K2CN2 (space group C2/m); DFT-r2SCAN; principal EFG component V_zz at the N site 1.10 ×10²¹ V/m²; η of the EFG at N 0.57; magnitude of the N quadrupole coupling constant 0.544 MHz; highest N NQR frequency 0.486 MHz